Simulation summary

We ran r2SCAN on SrAgAl3 (Cmcm) and found that its elastic stiffness C11 is 69.7 GPa, its elastic stiffness C12 is 70.4 GPa, its elastic stiffness C13 is 49.7 GPa, its elastic stiffness C22 is 83.6 GPa, its elastic stiffness C23 is 38.8 GPa and its elastic stiffness C33 is 102 GPa.
We ran r²SCAN+U shifted to the HSE06 gap on β-Sr2CrO4 (Pna21) and found that its refractive index n (λ → ∞) is 1.90, its high-frequency dielectric constant is 3.61, its index of refraction n for 589 nm light is 1.94, its long-wavelength Δn is 0.012, its birefringence at 589 nm is 0.011 and its constringence is 29.
We ran r²SCAN+SOC on holes in ordered Cd0.5Zn0.5Te (P-4m2) and found that its maximum PF/τ at 300 K is 5.5 ×10¹⁰ W/(m K² s), its maximum PF/τ at 600 K is 16 ×10¹⁰ W/(m K² s) and its maximum PF/τ at 900 K is 31 ×10¹⁰ W/(m K² s).
When Be2Zn2SeS3 (C2) is calculated with r2SCAN, the calculated E_g is 3.33 eV.
We ran HSE06 on SrZn(SeO3)2 (P21/c) and found that its calculated direct gap E_g^dir is 5.98 eV and its calculated band-gap energy (incl. SOC) is 5.91 eV.
When Li4BaN2 (I41/amd) is calculated with HSE06, the calculated E_g is 1.59 eV.
We ran MACE-MPA-0 (machine-learned potential) on CsTiI3 (P63/mmc) (+2% biaxial strain in the (10-10) plane) and found that its average volume per atom is 42.3 Å³/atom.
When MgPdInSn (P3m1) is calculated with r2SCAN, the magnitude of e²qQ/h at the Pd site is 27.4 MHz, the highest Pd NQR frequency is 8.22 MHz, the indium electric field gradient (V_zz) is -19.5 ×10²¹ V/m², the indium electric field gradient (EFG) asymmetry parameter is 0.00, the magnitude of e²qQ/h at the In site is 364 MHz and the highest In NQR frequency is 60.7 MHz.